compound	symmetry	method	result
brucite magnesium hydroxide	-	optB86b-vdW	unit cell volume (Z = 1) 40.45 Å³
CoCu₂GeAs₃	P1̄	r²SCAN+rVV10	unit cell volume 1096 Å³; number of formula units Z 10
SrTiNiAs₂	I4̄m2	MACE-MPA-0 (machine-learned potential)	unit cell volume 205.7 Å³; number of formula units Z 2
Zr₅Hg₄C₂N₂	P3̄m1	DFT-r2SCAN	unit cell volume 214.4 Å³; number of atoms in the cell 13; volume per atom 16.49 Å³
Co₂Ag₂In₃Al₃	Pm	PET-OMat-S (machine-learned potential)	unit cell volume 182.1 Å³; number of atoms in the cell 10
MnZnO₂	Pmc2₁	optB88-vdW	unit cell volume (8 atoms) 102.8 Å³
YScS₃	Cmcm	DFT-PBEsol	unit cell volume 399.1 Å³; number of atoms in the cell 20; volume per atom 19.95 Å³
ZrNiPdZn	F4̄3m	DFT-r2SCAN	unit cell volume 242.6 Å³; number of atoms in the cell 16
BaSr₂MgBi₂O	I4mm	DFT-PBEsol	unit cell volume (Z = 2) 432.5 Å³
C3Si	R3m	SevenNet-l3i5 (machine-learned potential)	unit cell volume (hexagonal axes) 95.68 Å³; number of formula units Z 3; volume per atom 7.973 Å³
InAl3P2As2	Pmm2	BLYP	unit cell volume 198.9 Å³; number of formula units Z 1
VRh₃	P6₃/mmc	DFT-PBEsol	unit cell volume (8 atoms) 105.7 Å³
PtNi₃Ga₄	R3	DFT-PBE	unit cell volume (hexagonal axes, 24 atoms) 323.9 Å³
Ba₅Nb₅O₁₄	P2/m	DFT-r2SCAN	unit cell volume 344.2 Å³; number of atoms in the cell 24
hexagonal Laves phase HfFe₂	-	DFT-r2SCAN	unit cell volume 174.4 Å³; number of formula units Z 4
Sr₂OsH₆	Fm3̄m	DFT (LDA)	unit cell volume 416.6 Å³; number of atoms in the cell 36
Ti₅Co	P4/mmm	BEEF-vdW	unit cell volume 94.78 Å³; number of formula units Z 1; volume per atom 15.80 Å³
MgZnCd2O4	Pmmm	AM05	unit cell volume 93.07 Å³; number of formula units Z 1
ordered Hf₀.₂₅Zr₀.₇₅S₂	I4̄2m	MACE-MPA-0 (machine-learned potential)	unit cell volume 503.4 Å³; number of atoms in the cell 24
CdBeSSe	R3m	PW91	unit cell volume (hexagonal axes) 257.2 Å³; number of formula units Z 3; volume per atom 21.43 Å³
PtTlPb	P4/nmm	r²SCAN+rVV10	unit cell volume (6 atoms) 147.5 Å³; volume per atom 24.59 Å³
Ba₁₂Cr₁₀B₂O₃₁	C2	r²SCAN+U	unit cell volume (Z = 2) 1573 Å³
LiCd₇	P6̄m2	DFT-PBEsol	unit cell volume (Z = 1) 160.9 Å³; volume per atom 20.11 Å³
Ti₂Ru₃P₂	R3m	r²SCAN-L	unit cell volume (hexagonal axes) 300.9 Å³; number of formula units Z 3